Simulation summary

## TmAcWO6 in P312, Mn_{W}
r2SCAN with HSE06 band edges results
0–0 transition energy for electron capture starting from charge state -1: 3.21 eV
d_FC (electron capture, initial charge state -1): 0.77 eV
average phonon energy for electron capture in charge state -1: 71 meV
lower limit of the Huang-Rhys parameter for electron capture at q = -1: 10.8
peak emission energy E_em for electron capture at charge -1 (if radiative): 2.44 eV

## tetragonal yttrium oxyfluoride, N_{O}
r2SCAN with HSE06 band edges results
0–0 transition energy for electron capture starting from charge state 0: 4.32 eV
d_FC (electron capture, initial charge state 0): 1.45 eV
average phonon energy for electron capture in charge state 0: 50 meV
lower limit of the Huang-Rhys parameter for electron capture at q = 0: 28.7
classical ΔE_b for nonradiative electron capture at charge 0: 1.43 eV
peak emission energy E_em for electron capture at charge 0 (if radiative): 2.87 eV

## Rb2SrThS4 in P2/m, Li_{Sr}
r2SCAN+rVV10 with HSE06 band edges results
0–0 transition energy for electron capture starting from charge state 0: 2.22 eV
d_FC (electron capture, initial charge state 0): 0.68 eV
average phonon energy for electron capture in charge state 0: 24 meV
lower limit of the Huang-Rhys parameter for electron capture at q = 0: 27.9
classical ΔE_b for nonradiative electron capture at charge 0: 0.87 eV
peak emission energy E_em for electron capture at charge 0 (if radiative): 1.54 eV

## 2H-tungsten diselenide, Co_{W}
HSE06 hybrid DFT results
0–0 transition energy for electron capture starting from charge state 0: 0.81 eV
d_FC (electron capture, initial charge state 0): 0.06 eV
peak emission energy E_em for electron capture at charge 0 (if radiative): 0.75 eV
free-to-bound emission linewidth at 300 K (electron capture in charge state 0): 0.13 eV

## bixbyite indium(III) oxide in Ia-3, vanadium on the indium site, on the 24d position, fractional coordinates 0.28, 0, 0.25
HSE06 hybrid DFT results
remark: further charges may be stable
ZPL (h⁺ capture at q = +1): 1.41 eV
reorganisation energy λ for hole capture by a centre of charge +1: 0.96 eV
mean phonon energy E_ph for capture of a hole by the +1 charge state: 67 meV
lower bound on the Huang–Rhys factor S for hole capture in charge state +1: 14.3
classical barrier for nonradiative hole capture in charge state +1: 0.05 eV

## Sr4CaO5 in I4/m, Ca vacancy
r2SCAN with HSE06 band edges results
0–0 transition energy for electron capture starting from charge state -1: 3.73 eV
d_FC (electron capture, initial charge state -1): 0.80 eV
average phonon energy for electron capture in charge state -1: 39 meV
lower limit of the Huang-Rhys parameter for electron capture at q = -1: 20.4
classical ΔE_b for nonradiative electron capture at charge -1: 2.67 eV
peak emission energy E_em for electron capture at charge -1 (if radiative): 2.93 eV

## Li2SnSe3 in Cc, Al_{Sn}
r2SCAN+rVV10 with HSE06 band edges results
0–0 transition energy for electron capture starting from charge state 0: 1.39 eV
d_FC (electron capture, initial charge state 0): 0.47 eV
average phonon energy for electron capture in charge state 0: 37 meV
lower limit of the Huang-Rhys parameter for electron capture at q = 0: 12.8
classical ΔE_b for nonradiative electron capture at charge 0: 0.45 eV
peak emission energy E_em for electron capture at charge 0 (if radiative): 0.92 eV

## KSi2P3 in C2/c, Ge_{P}, 8f site, fractional coordinates 0.13, 0.19, 0.32
r2SCAN with HSE06 band edges results
ZPL (h⁺ capture at q = -1): 0.98 eV
reorganisation energy λ for hole capture by a centre of charge -1: 0.32 eV
mean phonon energy E_ph for capture of a hole by the -1 charge state: 30 meV
lower bound on the Huang–Rhys factor S for hole capture in charge state -1: 11.0
classical barrier for nonradiative hole capture in charge state -1: 0.33 eV
emission maximum assuming radiative hole capture by a center of charge -1: 0.66 eV